DFT results

Formula & Space group & Case & Method & Remark & Result \\
\hline
ordered LuSc0.5In0.5N2 & P4/mmm & - & PET-MAD-S 1.6 (machine-learned potential) & - & minimum optical phonon frequency ω_min at the Γ point (imaginary modes negative) 123.0 cm⁻¹ \\
GaSbSe4 & P-42c & - & rVV10 & - & minimum optical phonon frequency ω_min at the Γ point (imaginary modes negative) 31.98 cm⁻¹ \\
Ag2Zn & I4/mmm & +1.2% equibiaxial strain in (100) & DFT (PBEsol) & - & minimum optical phonon frequency ω_min at the Γ point (imaginary modes negative) 87.86 cm⁻¹ \\
SrCuTeF & P4/nmm & [100] axis strained uniaxially by +2.4% & r2SCAN meta-GGA & - & minimum optical phonon frequency ω_min at the Γ point (imaginary modes negative) -28.22 cm⁻¹; average ε∞ 6.060; static refractive index n(0) averaged over directions 2.462 \\
NiAs-type AlP & - & under an applied pressure of 8 GPa & HSE06 hybrid DFT & - & minimum optical phonon frequency ω_min at the Γ point (imaginary modes negative) 221.1 cm⁻¹ \\
ordered CdSe0.6Te0.4 & R3m & - & r2SCAN meta-GGA & - & minimum optical phonon frequency ω_min at the Γ point (imaginary modes negative) 21.24 cm⁻¹; isotropic average of the lattice thermal conductivity tensor at 300 K 4.210 W/mK; basal-plane (⊥ c) lattice thermal conductivity at T = 300 K 4.350 W/mK; mean phonon thermal conductivity κph at 300 K, excluding phonon-isotope scattering 4.265 W/mK \\
Li2ScGaS4 & I-4 & - & DFT (PBEsol) & - & minimum optical phonon frequency ω_min at the Γ point (imaginary modes negative) 102.9 cm⁻¹; average ε∞ 4.951; static refractive index n(0) averaged over directions 2.225; Δn (ne − no) 0.072 \\
K2AcLaTe4 & P2/m & - & DFT (PBEsol) & - & minimum optical phonon frequency ω_min at the Γ point (imaginary modes negative) 39.12 cm⁻¹; average ε∞ 6.221; static refractive index n(0) averaged over directions 2.494 \\
vacancy-ordered double perovskite Cs2HfBr6 & Fm-3m & - & r2SCAN meta-GGA & - & minimum optical phonon frequency ω_min at the Γ point (imaginary modes negative) 31.47 cm⁻¹ \\
MnRh2 & C2/m & - & SevenNet-0 (machine-learned potential) & not the ground state & minimum optical phonon frequency ω_min at the Γ point (imaginary modes negative) 94.90 cm⁻¹ \\
SrMgSSe & R3m & - & r2SCAN meta-GGA & - & minimum optical phonon frequency ω_min at the Γ point (imaginary modes negative) 117.5 cm⁻¹; isotropic average of the lattice thermal conductivity tensor at 300 K 2.472 W/mK; basal-plane (⊥ c) lattice thermal conductivity at T = 300 K 2.309 W/mK; lattice thermal conductivity in the c direction at 300 K 2.798 W/mK; mean phonon thermal conductivity κph at 300 K, excluding phonon-isotope scattering 2.496 W/mK \\
Co2InGe2 & P-3m1 & - & HSEsol & - & minimum optical phonon frequency ω_min at the Γ point (imaginary modes negative) 94.93 cm⁻¹ \\
BiGaAlAs3 & C2221 & - & MACE-MPA-0 (machine-learned potential) & - & minimum optical phonon frequency ω_min at the Γ point (imaginary modes negative) 28.83 cm⁻¹ \\
NiAs-type NbS & - & - & AM05 & - & minimum optical phonon frequency ω_min at the Γ point (imaginary modes negative) 156.4 cm⁻¹ \\
Zr3SSe5 & P3m1 & under an applied pressure of 2 GPa & rVV10 & - & minimum optical phonon frequency ω_min at the Γ point (imaginary modes negative) 27.71 cm⁻¹ \\
CaCdGe & P4/nmm & - & DFT (PBEsol) & - & minimum optical phonon frequency ω_min at the Γ point (imaginary modes negative) 85.75 cm⁻¹ \\
2H-SnS2 & P-3m1 & - & HSE06+D3 & - & minimum optical phonon frequency ω_min at the Γ point (imaginary modes negative) 205.9 cm⁻¹ \\
BNbO4 & F-43m & - & DFT-LDA & - & minimum optical phonon frequency ω_min at the Γ point (imaginary modes negative) 38.40 cm⁻¹; average ε∞ 2.833; static refractive index n(0) averaged over directions 1.683; Δn (ne − no) 0.000 \\
rock-salt YN & - & [001] axis strained uniaxially by -3% & optB88-vdW & - & minimum optical phonon frequency ω_min at the Γ point (imaginary modes negative) 133.9 cm⁻¹ \\
SrAs3 & C2/m & - & r2SCAN meta-GGA & - & minimum optical phonon frequency ω_min at the Γ point (imaginary modes negative) 45.70 cm⁻¹ \\
ZnSiO3 ilmenite & - & [1-100] axis strained uniaxially by -2.25% & DFT (PBEsol) & - & minimum optical phonon frequency ω_min at the Γ point (imaginary modes negative) 141.9 cm⁻¹ \\
Ag2CuAsS4 & I-4 & - & PET-OMAD-S (machine-learned potential) & - & minimum optical phonon frequency ω_min at the Γ point (imaginary modes negative) 33.63 cm⁻¹; isotropic average of the lattice thermal conductivity tensor at 300 K 0.834 W/mK; basal-plane (⊥ c) lattice thermal conductivity at T = 300 K 0.862 W/mK; lattice thermal conductivity in the c direction at 300 K 0.777 W/mK; mean phonon thermal conductivity κph at 300 K, excluding phonon-isotope scattering 0.835 W/mK \\
CdZn2SeTe2 & P2 & +2.4% [010] uniaxial strain, lateral dimensions fixed & HSE06 hybrid DFT & - & minimum optical phonon frequency ω_min at the Γ point (imaginary modes negative) 32.15 cm⁻¹ \\
delafossite CuGaO2 & R-3m & - & r2SCAN meta-GGA & - & minimum optical phonon frequency ω_min at the Γ point (imaginary modes negative) 132.9 cm⁻¹ \\
KMgPCl6 & P312 & +3.6% equibiaxial strain in (10-10) & DFT (PBEsol) & - & minimum optical phonon frequency ω_min at the Γ point (imaginary modes negative) 51.73 cm⁻¹; average ε∞ 3.155; static refractive index n(0) averaged over directions 1.776 \\
MgTaRuIr & F-43m & - & DFT-LDA & - & minimum optical phonon frequency ω_min at the Γ point (imaginary modes negative) 159.0 cm⁻¹ \\
ordered Cd0.75Zn0.25S0.75Te0.25 & Pm & +1% equibiaxial strain in (010) & MACE-MPA-0+D3(BJ) (machine-learned potential) & - & minimum optical phonon frequency ω_min at the Γ point (imaginary modes negative) 37.95 cm⁻¹ \\
LaPbSbO6 & P312 & - & MACE-MPA-0+D3(BJ) (machine-learned potential) & - & minimum optical phonon frequency ω_min at the Γ point (imaginary modes negative) 80.36 cm⁻¹ \\
TaNi6Tl & P4/mmm & - & DFT (PBEsol) & - & minimum optical phonon frequency ω_min at the Γ point (imaginary modes negative) 91.61 cm⁻¹ \\
ScAlCO & P63mc & - & r2SCAN meta-GGA & - & minimum optical phonon frequency ω_min at the Γ point (imaginary modes negative) 129.6 cm⁻¹; isotropic average of the lattice thermal conductivity tensor at 300 K 28.21 W/mK; basal-plane (⊥ c) lattice thermal conductivity at T = 300 K 29.95 W/mK; lattice thermal conductivity in the c direction at 300 K 24.73 W/mK; mean phonon thermal conductivity κph at 300 K, excluding phonon-isotope scattering 28.23 W/mK \\
ordered Hg0.25Mg0.75Se0.75Te0.25 & P3m1 & -1.2% equibiaxial strain in (11-20) & r2SCAN meta-GGA & - & minimum optical phonon frequency ω_min at the Γ point (imaginary modes negative) 22.67 cm⁻¹ \\
LuBiO3 & R-3 & at 6 GPa & DFT (PBEsol) & - & minimum optical phonon frequency ω_min at the Γ point (imaginary modes negative) 111.7 cm⁻¹; average ε∞ 5.851; static refractive index n(0) averaged over directions 2.419; Δn (ne − no) -0.022 \\